Simulation summary

Ba$_2$ZnGeO [P2$_1$/m, no. 11] was studied in r2SCAN+rVV10, where its elastic constant (C46) equals -0.4 GPa.
Co$_5$Rh [C2/m, no. 12] was studied in DFT-r2SCAN, where its elastic constant (C44) equals 151 GPa, its elastic constant (C55) equals 108 GPa, its elastic constant (C66) equals 149 GPa, its elastic constant (C15) equals -54.6 GPa, its elastic constant (C25) equals -5.4 GPa and its elastic constant (C35) equals 59.5 GPa.